formula	space group	theory	result
AgGaSe$_2$O$_8$	#12	GGA-PBEsol	conventional cell volume (24 atoms) 323.7 Å³
Ti2V3	Fmmm	MACE-MPA-0 (machine-learned potential)	volume of the conventional unit cell 296.0 Å³; number of atoms in the cell 20; volume per atom 14.80 Å³